At the HSE06 level, monoclinic Fe4Li2O7 in P2_1, no. 4 shows a theoretical minimum direct energy gap of 3.49 eV and a theoretical density of 3.58 g cm⁻³.